DFT results

* Ni2ZnSn2 [P-3m1]: r²SCAN volume of the conventional unit cell 81.60 Å³, number of formula units Z 1, volume per atom 16.32 Å³
* Nb4P2O [P-6m2]: MACE-MPA-0 (machine-learned potential) volume of the conventional unit cell (Z = 1) 107.2 Å³
* AlScN2 [C2/m]: r2SCAN-L volume of the conventional unit cell 238.4 Å³, number of formula units Z 6
* KSbS2 [C2/c]: r²SCAN volume of the conventional unit cell (Z = 4) 477.4 Å³
* GaYN2 [P3m1]: PET-MAD-S 1.6+D3(BJ) (machine-learned potential) volume of the conventional unit cell 58.84 Å³, number of atoms in the cell 4
* LiNaAg2Se2 [P-3m1]: HSE volume of the conventional unit cell 125.3 Å³, number of atoms in the cell 6
* MgRuGe [P4/nmm]: r2SCAN+rVV10 volume of the conventional unit cell (6 atoms) 102.4 Å³, volume per atom 17.07 Å³
* Sr3SnGe5P6 [Cm]: PET-OMat-S (machine-learned potential) volume of the conventional unit cell (Z = 2) 705.5 Å³, volume per atom 23.52 Å³
* ThZrO4 [P4/mmm]: r²SCAN volume of the conventional unit cell (Z = 1) 76.86 Å³
* HfV2WN2 [P4mm]: PET-OMat-S (machine-learned potential) volume of the conventional unit cell 71.31 Å³, number of atoms in the cell 6
* elemental bromine [Cmce]: HSE06+D3 volume of the conventional unit cell 284.4 Å³, number of atoms in the cell 8
* FeRu2Ni2Cu [C2]: PET-OMat-S (machine-learned potential) (remark: not the ground state) volume of the conventional unit cell (Z = 2) 145.1 Å³